Calculated properties

At the GGA-PBE level, RbCsGeI6 in No. 216 shows a unit cell volume (36 atoms) of 1615 Å³.
According to PET-MAD-S 1.6+D3(BJ) (machine-learned potential), AsP3 in No. 6 has a cell volume V of 83.50 Å³, a number of atoms in the cell of 4 and a volume per atom of 20.87 Å³.
According to PET-MAD-S 1.6 (machine-learned potential), W4Ta3 in No. 146 has a unit cell volume (hexagonal axes, 21 atoms) of 351.3 Å³.
At the GGA-PBE level, HfMoN2 in P-3m1 shows a cell volume (Z = 1) of 44.11 Å³ and a volume per atom of 11.03 Å³.
According to r²SCAN, InScN2 in No. 123 has a unit cell volume of 48.19 Å³ and a number of atoms in the cell of 4.
According to PET-OMat-S+D3(BJ) (machine-learned potential), hexagonal CdTe has a unit cell volume (Z = 2) of 138.9 Å³.
At the GGA-PBEsol level, Y4SiSeS2 in No. 10 shows a unit cell volume of 176.2 Å³ and a number of formula units Z of 1.
According to GGA-PBEsol, WTiO4 in P21212 has a conventional cell volume (12 atoms) of 128.3 Å³.